crystal; symmetry; functional; remark; total spin moment [μB/formula unit]
cubic Co2Pd; Fd-3m, no. 227; DFT-r2SCAN; -; 4.19
κ-Fe3AlC; Pm-3m; DFT-r2SCAN; -; 5.79
trigonal Li6Mn2GeF18; P321, no. 150; DFT-r2SCAN; another spin order may be lower; 5.99
thallium fluoride-I; -; optB86b-vdW; -; 0.00
Cs2MnTe2; Ibam; r²SCAN+rVV10; -; 0.00
tetragonal CrFe2Ru; I4/mmm, no. 139; PBEsol+SOC; "doubtful; another spin order may be lower"; 1.24
Ta2Tc; I4/mmm; r²SCAN+rVV10; -; 0.00
ScTi4Co3Pd12; R3m; DFT-r2SCAN; the magnetic order is undecided; 3.18
tetragonal Ta5Fe; P4/mmm, no. 123; DFT (LDA); -; 0.33
tetragonal Co3NiCu2; P4mm, no. 99; DFT (LDA); another spin order may be lower; 5.21
orthorhombic Gd2USe5; Pnma, no. 62; DFT-r2SCAN; -; 0.00
orthorhombic CoFe3Ni8; Fmmm, no. 69; DFT-PBEsol; another spin order may be lower; 14.84
trigonal Ag2ZrSe3; P31m, no. 157; DFT-r2SCAN; -; 0.00
ScMoC2; R3m; DFT-r2SCAN; -; 0.00
tetragonal SiH2F2; P41212, no. 92; r²SCAN+D4; -; 0.00
HgAl2S4; Fd-3m; r²SCAN+rVV10; -; 0.00
rhombohedral MnNbO3; R-3, no. 148; DFT-PBEsol; another spin order may be lower; 4.00
cubic Ac4Ge3; I-43d, no. 220; DFT-r2SCAN; -; 0.00
cubic Mn2FeSn; F-43m, no. 216; rMS-RPBEl; another spin order may be lower; 8.64
C40 VSi2; P6222; DFT-r2SCAN; the magnetic order is undecided; 0.19
monoclinic Sc6SiS5; C2/m, no. 12; DFT-r2SCAN; -; 0.00
rhombohedral MnPt7; R-3m, no. 166; DFT-PBEsol; -; 0.00
monoclinic Ca2PdTiO6; P21/c, no. 14; DFT-r2SCAN; -; 0.00
trigonal Re3VS6Se2; P3m1, no. 156; DFT-r2SCAN; another spin order may be lower; 3.32